Computed values

According to HSE06, Zn3Se2Te (I-4m2) (+3% uniaxial strain along [100], other dimensions held) has a calculated bandgap energy of 1.82 eV.